Computed values

At the LDA level, Cs₂AgTiF₆ in Fm-3m, #225 (remark: another spin order may be lower) shows a total magnetic moment per formula unit of 0.94 μB.

At the r²SCAN level, Sr₂Pd₃Hg in R-3m, #166 shows a net magnetic moment of 0.00 μB per formula unit.

According to optB86b-vdW, YZn2AlSe5 in R3m has a total magnetic moment per formula unit of 0.00 μB.

At the HSEsol level, KRhAu₃C₆N₆ in P312, #149 (remark: another spin order may be lower) shows a total spin moment of 0.92 μB/formula unit.

According to r²SCAN, Sr₂ErRuO₆ in P2₁/c, #14 (remark: 4f moments left out) has a magnetic moment of 0.00 μB/formula unit.

At the r²SCAN level, BaCaLaH₇ in P3m1, #156 shows a net magnetic moment of 0.00 μB/formula unit.

According to r²SCAN, MoFe₄Ni₁₅ in P4/mmm, #123 has a magnetic moment of 21.90 μB/formula unit.

According to r²SCAN, ScZnPS in P3m1, #156 has a magnetic moment of 0.00 μB per formula unit.

At the GGA-PBEsol level, LaSbSe in I4/mmm, #139 shows a total spin moment of 0.00 μB per formula unit.

At the r2SCAN+rVV10 level, C₃H₆ON₂ in I4₁/a, #88 shows a total spin moment of 0.00 μB per formula unit.

At the r²SCAN level, MgIr₅Zn₂B₂ in P4/mbm, #127 shows a net moment of 0.00 μB per formula unit.

According to MS-PBEl, MnCoGe in P-62m, #189 has a magnetic moment of 4.16 μB per formula unit.